First-principles data

When Ag2 Cr3 S8 Ta1 (P1) is calculated with DFT-r2SCAN, the average volume of silver atoms by Bader partitioning is 25.5 Å^3, the average volume of chromium atoms by Bader partitioning is 9.5 Å^3, the average volume of tantalum atoms by Bader partitioning is 11.8 Å^3 and the average volume of sulfur atoms by Bader partitioning is 25.0 Å^3.
We ran DFT-r2SCAN on Ra2HgF8 (Immm) and found that its average volume of radium atoms by Bader partitioning is 25.9 Å^3, its average volume of mercury atoms by Bader partitioning is 15.0 Å^3 and its average volume of fluorine atoms by Bader partitioning is 14.2 Å^3.
We ran DFT-r2SCAN on Mg8Ga3Sn3 (P-1) and found that its average volume of magnesium atoms by Bader partitioning is 8.7 Å^3, its average volume of gallium atoms by Bader partitioning is 30.5 Å^3 and its average volume of tin atoms by Bader partitioning is 46.2 Å^3.
When Cr2FeN (Cmcm) is calculated with DFT-r2SCAN, the average volume of chromium atoms by Bader partitioning is 10.3 Å^3, the average volume of iron atoms by Bader partitioning is 13.8 Å^3 and the average volume of nitrogen atoms by Bader partitioning is 8.8 Å^3.
When Pt2 Sr2 Zn1 (Immm) is calculated with DFT-r2SCAN, the average volume of strontium atoms by Bader partitioning is 19.3 Å^3, the average volume of platinum atoms by Bader partitioning is 29.5 Å^3 and the average volume of zinc atoms by Bader partitioning is 19.4 Å^3.
When C₂₂H₁₈N₂O₄ (P1̄) is calculated with r2SCAN+rVV10, the average volume of carbon atoms by Bader partitioning is 9.9 Å^3, the average volume of hydrogen atoms by Bader partitioning is 5.7 Å^3, the average volume of oxygen atoms by Bader partitioning is 17.9 Å^3 and the average volume of nitrogen atoms by Bader partitioning is 14.3 Å^3.
We ran DFT-r2SCAN on Al3 Au5 (Cm) and found that its average volume of gold atoms by Bader partitioning is 24.1 Å^3 and its average volume of aluminum atoms by Bader partitioning is 6.8 Å^3.
We ran DFT-r2SCAN on Ca2 Ga3 Pt4 Sc1 (P4̄m2) and found that its average volume of calcium atoms by Bader partitioning is 13.7 Å^3, its average volume of scandium atoms by Bader partitioning is 11.0 Å^3, its average volume of platinum atoms by Bader partitioning is 26.7 Å^3 and its average volume of gallium atoms by Bader partitioning is 15.7 Å^3.
We ran r2SCAN+U on Fe1 O6 Sr2 Ti1 (Fm3̄m) and found that its average volume of strontium atoms by Bader partitioning is 15.3 Å^3, its average volume of iron atoms by Bader partitioning is 6.7 Å^3, its average volume of titanium atoms by Bader partitioning is 6.6 Å^3 and its average volume of oxygen atoms by Bader partitioning is 12.2 Å^3.
When Cu4 Sc1 Se4 (I4̄2m) is calculated with DFT-r2SCAN, the average volume of copper atoms by Bader partitioning is 15.3 Å^3, the average volume of scandium atoms by Bader partitioning is 10.5 Å^3 and the average volume of selenium atoms by Bader partitioning is 27.8 Å^3.
We ran DFT-r2SCAN on BaSrYNbO6 (P222) and found that its average volume of barium atoms by Bader partitioning is 22.5 Å^3, its average volume of strontium atoms by Bader partitioning is 17.2 Å^3, its average volume of yttrium atoms by Bader partitioning is 11.9 Å^3, its average volume of niobium atoms by Bader partitioning is 8.8 Å^3 and its average volume of oxygen atoms by Bader partitioning is 14.4 Å^3.
When As2 Au1 Y1 (Cmce) is calculated with DFT-r2SCAN, the average volume of yttrium atoms by Bader partitioning is 15.1 Å^3, the average volume of gold atoms by Bader partitioning is 19.8 Å^3 and the average volume of arsenic atoms by Bader partitioning is 23.7 Å^3.